La4Pt6O19 in I23, cubic by HSE06 hybrid DFT => calculated spin-resolved band gap (one channel) 3.71 eV
BaMnP2Se8 in P-3, trigonal by HSE06 hybrid DFT => calculated spin-resolved band gap (one channel) 1.49 eV
Ba2Fe11Ge2O22 in P-3m1 by HSE06 hybrid DFT => calculated spin-resolved band gap (one channel) 3.22 eV
RbMgRu2O8 in P-3, trigonal by HSE06 hybrid DFT => calculated spin-resolved band gap (one channel) 3.86 eV
Ba3Mn2PuO9 in P-3m1, trigonal by HSE06 hybrid DFT => calculated spin-resolved band gap (one channel) 4.10 eV
ordered FrMg0.5Zn1.5F6 in R-3m, rhombohedral by HSE06 hybrid DFT => calculated spin-resolved band gap (one channel) 7.81 eV